- ZrScF$_{6}$ [R-3m]: DFT-r2SCAN calculated E$_{g}$ (direct) 0.69 eV
- Na2BeTiO4 [I-4]: DFT-HSE06 calculated E$_{g}$ (direct) 6.40 eV